DFT results

tetragonal In₂Mg (I4/mmm, tetragonal), wavelength: 633, thickness: 10 by PBEsol => average 400–700 nm optical absorption per particle volume for a small spherical nanoparticle in water 3.6 μm² per μm³, average 700–1350 nm optical absorption per particle volume for a small spherical nanoparticle in water 1.0 μm² per μm³, average interband ε_2 from 800 to 2500 nm 58.5
monoclinic NbAs₂ (niobium diarsenide) (C2/m, monoclinic) by r2SCAN => average 400–700 nm optical absorption per particle volume for a small spherical nanoparticle in water 6.8 μm² per μm³